At the r²SCAN level, Ru2CoV (P4/mmm, no. 123) shows an energy above the convex hull of 117 meV/atom, a cohesive energy (E_coh) of 5.57 eV atom⁻¹, a DOS at E_F of 0.92 per eV per atom, a bare electronic specific heat coefficient γ of 8.72 mJ/(mol K²) and a density of 10.25 g/cm³.
At the r2SCAN+U level, PaMnGe2O8 (I-4m2, no. 119) shows an energy above the convex hull of 160 meV/atom, a DOS at E_F of 0.05 per eV per atom, a bare electronic specific heat coefficient γ of 1.3 mJ/(mol K²), a density of 6.33 g/cm³ and a formation energy E_f calculated with spin–orbit coupling (SOC) of -2.384 eV atom⁻¹.
At the r²SCAN level, Au2Mg9Ca (I4_1/amd, no. 141) shows an energy above the convex hull of 40 meV/atom, a cohesive energy (E_coh) of 2.31 eV atom⁻¹, a DOS at E_F of 0.45 per eV per atom, a bare electronic specific heat coefficient γ of 12.6 mJ/(mol K²), a density of 4.05 g/cm³ and a formation energy E_f calculated with spin–orbit coupling (SOC) of -0.292 eV atom⁻¹.
According to r²SCAN, AlCu4Zr5 (P4/mmm, no. 123) has an energy above the convex hull of 63 meV/atom, a cohesive energy (E_coh) of 4.95 eV atom⁻¹, a DOS at E_F of 0.60 per eV per atom, a bare electronic specific heat coefficient γ of 14.2 mJ/(mol K²) and a density of 6.91 g/cm³.
According to r²SCAN, ordered AgIn0.25Ga0.75 (Imm2, no. 44) has an energy above the convex hull of 120 meV/atom, a cohesive energy (E_coh) of 2.71 eV atom⁻¹, a DOS at E_F of 0.33 per eV per atom, a bare electronic specific heat coefficient γ of 1.56 mJ/(mol K²) and a density of 8.40 g/cm³.
At the r²SCAN level, Ti8C4ON3 (R-3m) shows an energy above the convex hull of 8 meV/atom, a cohesive energy (E_coh) of 6.94 eV atom⁻¹, a DOS at E_F of 0.36 per eV per atom, a bare electronic specific heat coefficient γ of 13.6 mJ/(mol K²) and a density of 5.16 g/cm³.
According to r²SCAN, In2Pd3Zr (P-3m1, no. 164) has an energy above the convex hull of 22 meV/atom, a cohesive energy (E_coh) of 4.48 eV atom⁻¹, a DOS at E_F of 0.51 per eV per atom, a bare electronic specific heat coefficient γ of 7.26 mJ/(mol K²) and a density of 10 g/cm³.
According to r²SCAN, Ni2Co3Cr (C2/m, no. 12) has an energy above the convex hull of 111 meV/atom, a cohesive energy (E_coh) of 4.40 eV atom⁻¹, a DOS at E_F of 0.72 per eV per atom, a bare electronic specific heat coefficient γ of 10.20 mJ/(mol K²) and a density of 8.70 g/cm³.
According to r²SCAN, ordered Ba2.5Sr0.5Au2 (C2/m, no. 12) has an energy above the convex hull of 29 meV/atom, a cohesive energy (E_coh) of 3.20 eV atom⁻¹, a DOS at E_F of 0.65 per eV per atom, a bare electronic specific heat coefficient γ of 7.70 mJ/(mol K²), a density of 6.00 g/cm³ and a formation energy E_f calculated with spin–orbit coupling (SOC) of -0.629 eV atom⁻¹.
At the r²SCAN level, AlGa2CuLa (I-4m2, no. 119) shows an energy above the convex hull of 20 meV/atom, a cohesive energy (E_coh) of 4.00 eV atom⁻¹, a DOS at E_F of 0.27 per eV per atom, a bare electronic specific heat coefficient γ of 3.20 mJ/(mol K²) and a density of 6.40 g/cm³.
At the r²SCAN level, Rh2HfAl (I4/mmm) shows an energy above the convex hull of 0.0 meV/atom, a cohesive energy (E_coh) of 6.30 eV atom⁻¹, a DOS at E_F of 0.27 per eV per atom, a bare electronic specific heat coefficient γ of 2.56 mJ/(mol K²), a density of 11.14 g/cm³ and a formation energy E_f calculated with spin–orbit coupling (SOC) of -1.097 eV atom⁻¹.
According to r²SCAN, Ga4ZnCa5 (P4/mmm, no. 123) has an energy above the convex hull of 60 meV/atom, a cohesive energy (E_coh) of 2.76 eV atom⁻¹, a DOS at E_F of 0.46 per eV per atom, a bare electronic specific heat coefficient γ of 10.9 mJ/(mol K²) and a density of 3.72 g/cm³.
According to r²SCAN, Pu2GdH8 (Immm, no. 71) has an energy above the convex hull of 7 meV/atom, a cohesive energy (E_coh) of 3.28 eV atom⁻¹, a DOS at E_F of 0.30 per eV per atom, a bare electronic specific heat coefficient γ of 7.8 mJ/(mol K²), a density of 9.71 g/cm³ and a formation energy E_f calculated with spin–orbit coupling (SOC) of -0.613 eV atom⁻¹.
According to r²SCAN, Cu3BiS4 (I-42m, no. 121) has an energy above the convex hull of 35 meV/atom, a cohesive energy (E_coh) of 3.52 eV atom⁻¹, a DOS at E_F of 0.57 per eV per atom, a bare electronic specific heat coefficient γ of 10.72 mJ/(mol K²), a density of 5.42 g/cm³ and a formation energy E_f calculated with spin–orbit coupling (SOC) of -0.261 eV atom⁻¹.
At the r²SCAN level, Pd5Bi2Sb2 (C2/m) shows an energy above the convex hull of 134 meV/atom, a cohesive energy (E_coh) of 3.60 eV atom⁻¹, a DOS at E_F of 0.43 per eV per atom, a bare electronic specific heat coefficient γ of 9.18 mJ/(mol K²), a density of 11.08 g/cm³ and a formation energy E_f calculated with spin–orbit coupling (SOC) of -0.213 eV atom⁻¹.
At the r²SCAN level, Sn2InMg2 (Cmmm, no. 65) shows an energy above the convex hull of 121 meV/atom, a cohesive energy (E_coh) of 2.50 eV atom⁻¹, a DOS at E_F of 0.39 per eV per atom, a bare electronic specific heat coefficient γ of 4.60 mJ/(mol K²), a density of 5.19 g/cm³ and a formation energy E_f calculated with spin–orbit coupling (SOC) of -0.036 eV atom⁻¹.
According to r2SCAN+rVV10, InYbCsTe3 (Cmcm, no. 63) has an energy above the convex hull of 25 meV/atom, a cohesive energy (E_coh) of 3.40 eV atom⁻¹, a DOS at E_F of 0.56 per eV per atom, a bare electronic specific heat coefficient γ of 7.92 mJ/(mol K²), a density of 5.81 g/cm³ and a formation energy E_f calculated with spin–orbit coupling (SOC) of -1.191 eV atom⁻¹.
At the r²SCAN level, Al4IrCa (Pmma, no. 51) shows an energy above the convex hull of 39 meV/atom, a cohesive energy (E_coh) of 4.58 eV atom⁻¹, a DOS at E_F of 0.24 per eV per atom, a bare electronic specific heat coefficient γ of 3.42 mJ/(mol K²), a density of 5.06 g/cm³ and a formation energy E_f calculated with spin–orbit coupling (SOC) of -0.646 eV atom⁻¹.
At the r²SCAN level, Ga2Ca5Sb (I4/mcm, no. 140) shows an energy above the convex hull of 10 meV/atom, a cohesive energy (E_coh) of 3.02 eV atom⁻¹, a DOS at E_F of 0.42 per eV per atom, a bare electronic specific heat coefficient γ of 7.84 mJ/(mol K²), a density of 3.27 g/cm³ and a formation energy E_f calculated with spin–orbit coupling (SOC) of -0.686 eV atom⁻¹.
At the r2SCAN+rVV10 level, Sn2SbTe (I4_1/amd, no. 141) shows an energy above the convex hull of 24 meV/atom, a cohesive energy (E_coh) of 3.18 eV atom⁻¹, a DOS at E_F of 0.37 per eV per atom, a bare electronic specific heat coefficient γ of 3.48 mJ/(mol K²), a density of 6.79 g/cm³ and a formation energy E_f calculated with spin–orbit coupling (SOC) of -0.117 eV atom⁻¹.
At the r2SCAN+rVV10 level, CuRuSb6 (C2/m, no. 12) shows an energy above the convex hull of 44 meV/atom, a cohesive energy (E_coh) of 3.52 eV atom⁻¹, a DOS at E_F of 0.37 per eV per atom, a bare electronic specific heat coefficient γ of 6.88 mJ/(mol K²), a density of 7.38 g/cm³ and a formation energy E_f calculated with spin–orbit coupling (SOC) of -0.065 eV atom⁻¹.
At the r²SCAN level, Mo3Nb2 (P4/mmm, no. 123) shows an energy above the convex hull of 14 meV/atom, a cohesive energy (E_coh) of 6.07 eV atom⁻¹, a DOS at E_F of 0.58 per eV per atom, a bare electronic specific heat coefficient γ of 6.85 mJ/(mol K²) and a density of 9.55 g/cm³. Experimentally, Nb0.4Mo0.6 (alloy, bcc, Im-3m) has a Sommerfeld coefficient of 1.62 mJ/(mol K²).
At the r²SCAN level, Ga8Pt3La3 (C2/m, no. 12) shows an energy above the convex hull of 91 meV/atom, a cohesive energy (E_coh) of 4.54 eV atom⁻¹, a DOS at E_F of 0.39 per eV per atom, a bare electronic specific heat coefficient γ of 12.7 mJ/(mol K²), a density of 9.44 g/cm³ and a formation energy E_f calculated with spin–orbit coupling (SOC) of -0.850 eV atom⁻¹.
At the r²SCAN level, CuSm2As3O (Pnma, no. 62) shows an energy above the convex hull of 0.0 meV/atom, a DOS at E_F of 0.11 per eV per atom, a bare electronic specific heat coefficient γ of 1.75 mJ/(mol K²) and a density of 7.34 g/cm³.
According to r²SCAN, La2Cu15Zn2 (R-3m) has an energy above the convex hull of 32 meV/atom, a cohesive energy (E_coh) of 3.75 eV atom⁻¹, a DOS at E_F of 0.53 per eV per atom, a bare electronic specific heat coefficient γ of 23.6 mJ/(mol K²) and a density of 8.35 g/cm³.
At the r2SCAN+rVV10 level, In2Cs2Br5 (Ima2, no. 46) shows an energy above the convex hull of 66 meV/atom, a cohesive energy (E_coh) of 2.95 eV atom⁻¹, a DOS at E_F of 0.09 per eV per atom, a bare electronic specific heat coefficient γ of 1.89 mJ/(mol K²) and a density of 4.07 g/cm³.
According to r²SCAN, In4Pd2Sc3 (P-6, no. 174) has an energy above the convex hull of 0.0 meV/atom, a cohesive energy (E_coh) of 4.04 eV atom⁻¹, a DOS at E_F of 0.26 per eV per atom, a bare electronic specific heat coefficient γ of 5.58 mJ/(mol K²) and a density of 7.30 g/cm³.
At the r²SCAN level, Mg3Ag6Ga2 (C2/m) shows an energy above the convex hull of 70 meV/atom, a cohesive energy (E_coh) of 2.61 eV atom⁻¹, a DOS at E_F of 0.24 per eV per atom, a bare electronic specific heat coefficient γ of 6.3 mJ/(mol K²) and a density of 7.18 g/cm³.
According to r²SCAN, Ta3Zn2N (P4132) has an energy above the convex hull of 14 meV/atom, a cohesive energy (E_coh) of 5.88 eV atom⁻¹, a DOS at E_F of 0.16 per eV per atom, a bare electronic specific heat coefficient γ of 2.28 mJ/(mol K²), a density of 13.61 g/cm³ and a formation energy E_f calculated with spin–orbit coupling (SOC) of -0.617 eV atom⁻¹.
According to r²SCAN, Ga2Sc6CO (Fm-3m, no. 225) has an energy above the convex hull of 0.0 meV/atom, a cohesive energy (E_coh) of 5.28 eV atom⁻¹, a DOS at E_F of 0.44 per eV per atom, a bare electronic specific heat coefficient γ of 10.4 mJ/(mol K²) and a density of 4.26 g/cm³.
At the r²SCAN level, RuAgSn4 (I4/mcm) shows an energy above the convex hull of 56 meV/atom, a cohesive energy (E_coh) of 3.74 eV atom⁻¹, a DOS at E_F of 0.39 per eV per atom, a bare electronic specific heat coefficient γ of 5.52 mJ/(mol K²), a density of 8.84 g/cm³ and a formation energy E_f calculated with spin–orbit coupling (SOC) of -0.032 eV atom⁻¹.
At the r²SCAN level, Zr4Zn2In5 (P2/m) shows an energy above the convex hull of 13 meV/atom, a cohesive energy (E_coh) of 3.82 eV atom⁻¹, a DOS at E_F of 0.28 per eV per atom, a bare electronic specific heat coefficient γ of 7.3 mJ/(mol K²) and a density of 7.74 g/cm³.